tetragonal InSe (indium monoselenide) in I4/mmm, no. 139, +0.5% equibiaxial strain in (001) by r2SCAN => calculated band gap 0.00 eV [experiment: unstrained InSe (phase not stated): band gap 1.3 eV (300 K)]
rhombohedral MoO3 (molybdenum trioxide) in R3c, no. 161, at a temperature of 600 K by r2SCAN => cubic forces at classical thermal displacements percent of harmonic 20, four phonon percent of heat carrying phonons scattering 18, tunnelling percent of conductivity 17
MgBeSn2P2As2 in P1 by HSE06 => mean distance from Mg to its 4 nearest neighbours 2.545 Å
orthorhombic Cu2PS3 in Imm2, no. 44 by r2SCAN => unscreened plasma energy of free electrons 3.16 eV, least unscreened plasma energy over polarisations 0.45 eV, lowest plasmon 19.28 eV, sunlight absorbed by an opaque piece 64 %, daylight through a 10 nm film 71 %, width of hyperbolic range 1.08 eV
chalcopyrite lithium gallium telluride, positive charge carriers (holes) by HSE06 with spin–orbit coupling => highest power factor over relaxation time (300 K) 6.0 ×10¹⁰ W/(m K² s), highest power factor over relaxation time (600 K) 20 ×10¹⁰ W/(m K² s), highest power factor over relaxation time (900 K) 35 ×10¹⁰ W/(m K² s)
monoclinic Hf3S2Se3Te in Cm, no. 8 by r²SCAN+D3(BJ) => formation energy -1.36 eV per atom
monoclinic C8H8BF2LiN2O4 in P2_1/m, no. 11 by r²SCAN+rVV10 => calculated least direct gap 4.24 eV
rhombohedral KNbO2 in R3m, no. 160 by PBEsol (remark: without LO-TO splitting) => highest zone-center phonon frequency 624 cm⁻¹
orthorhombic CH10AlFN2O6P2 in Cmcm, no. 63, S_F defect, host decomposition products as atomic reservoirs by r²SCAN+rVV10 with HSE06 band edges => formation energy with Fermi level at valence band top (charge +1) 1.22 eV, formation energy with Fermi level at valence band top (charge 0) 3.25 eV, formation energy with Fermi level at valence band top (charge -1) 6.90 eV
trigonal PaV(PO4)2 in P-3m1, no. 164 by r²SCAN+U => largest spin moment within a sphere 2.19 μB
monoclinic SrZnB2O5 in C2, no. 5 by HSE06 => net magnetic moment 0.00 μB per atom
monoclinic SrAlF5 (strontium aluminum fluoride) in P2_1/c, no. 14, Al_i defect, in the growth environment that most promotes this defect by r²SCAN with HSE06 band edges (remark: further charges may be stable) => formation energy with Fermi level at valence band top (charge +3) -16.03 eV, formation energy with Fermi level at valence band top (charge +2) -8.62 eV, formation energy with Fermi level at valence band top (charge +1) -2.71 eV
tetragonal AgCuCdSiS4 in I-4, no. 82, at a temperature of 300 K by r2SCAN => median free path (heat carriers) 60 nm, median speed (heat carriers) 1.9 km/s, median lifetime (heat carriers) 27 ps
monoclinic MgZn3O4 in Cm, no. 8, Zn_i defect, in the growth environment that most promotes this defect by r²SCAN with HSE06 band edges (remark: further charges may be stable) => formation energy with Fermi level at valence band top (charge +2) -1.86 eV, formation energy with Fermi level at valence band top (charge 0) 4.01 eV
tetragonal Co4NiAl5 in P4/mmm, no. 123 by r2SCAN => bulk modulus 179 GPa
triclinic BaAg2SiSe3S in P1, no. 1 by r²SCAN+rVV10 => mean Bader charge (Ag) 0.32 e, mean Bader charge (Ba) 1.50 e, mean Bader charge (Si) 2.36 e, mean Bader charge (Se) -1.08 e, mean Bader charge (S) -1.25 e
tetragonal AgMg2InTe4 in I-42m, no. 121, H_i defect by HSE06 => transition level above valence band (+1/-1) 1.29 eV, transition level below conduction band (+1/-1) 0.77 eV
orthorhombic Ir3ZnB2 in Pmma, no. 51 by r2SCAN => mean Bader charge (Ir) -0.36 e, mean Bader charge (Zn) 0.57 e, mean Bader charge (B) 0.25 e
monoclinic Y2Mo4O15 in P2_1/c, no. 14, at a temperature of 300 K by r2SCAN => frequency below which heat is carried in 100 nm grains (50%) 42 cm-1
monoclinic HfTiSe2Te2 in Pm, no. 6, +1% equibiaxial strain in (100) by HISS (remark: doubtful) => calculated band gap 0.21 eV
TiSnGeO6 in P-31c by r2SCAN => rms displacement at 298 K (Ti, c) 0.072 Å, rms displacement at 298 K (Ti, perpendicular to c) 0.057 Å, rms displacement at 298 K (Sn, c) 0.051 Å, rms displacement at 298 K (Sn, perpendicular to c) 0.055 Å, rms displacement at 298 K (Ge, c) 0.063 Å, rms displacement at 298 K (Ge, perpendicular to c) 0.053 Å
orthorhombic BaLaAuSe3 in Cmcm, no. 63 by HSE06 => electronic permittivity 6.84, refractive index 2.62, birefringence 0.161, reflectance below the gap 0.200, electronic polarisability 26.7 Å³ per formula unit
trigonal VMo2NiP4 in P-3m1, no. 164 by r²SCAN with spin–orbit coupling => orbital moments (spins along a, V) -0.005 μB
monoclinic Sc2Pd2Ag in C2/c, no. 15 by r2SCAN => permittivity at 633 nm (ε1) -1.7, permittivity at 633 nm (ε2) 14
Mn7(PO4)6 in P-1 by HSE06 => sizes of the largest moments within atomic spheres (Mn) 4.33 μB
tetragonal YPtGa3 in I4mm, no. 107 by r2SCAN => interband ε2 (3 eV) 13, interband ε2 (5 eV) 8.1
monoclinic BiHgN in C2/m, no. 12 by HSE06 => calculated band gap with spin-orbit coupling 0.00 eV
monoclinic Sr3AcV2O8 in C2, no. 5 by r²SCAN+U => hole mass (along [10−1]) 1.4 m_e, hole mass (along [101]) 1.8 m_e
PtAs2(100) (Pa-3) with a TaC(100) (Fm-3m) overlayer by r²SCAN+rVV10 => shortest distance across 2.67 Å, interface dipole -1.59 eV
Zr2Ni7 in C2/m by r2SCAN => elastic constant (C11) 326 GPa, elastic constant (C12) 153 GPa, elastic constant (C13) 117 GPa, elastic constant (C22) 318 GPa, elastic constant (C23) 124 GPa, elastic constant (C33) 343 GPa
Ru2Ni in P-62m by PBEsol => resistivity at 300 K 24.0 μΩ cm
InAs/GaSb(001) heterostructure with an interfacial Sb atom replaced by C, 1.33 × 10¹⁴ atoms per square centimeter by r2SCAN => segregation energy (from the interior of GaSb) -0.12 eV